Calculations on SrLaAg2Sb2 in P-3m1, No. 164 with DFT (LDA) yield a cell volume of 155.9 Å³, a number of atoms in the cell of 6 and a volume per atom of 25.98 Å³. With r²SCAN+D3(BJ), we obtain for ZrSnS4 in P3m1, No. 156 a cell volume of 137.8 Å³ and a number of atoms in the cell of 6.